Calculated properties

When a nitrogen interstitial in Pt2Ge5 in C2/c is calculated with r2SCAN, the relaxation volume of one N interstitial is 14.1 Å^3 and the change in total magnetic moment of the cell on adding one N atom is 0.00 Bohr magnetons.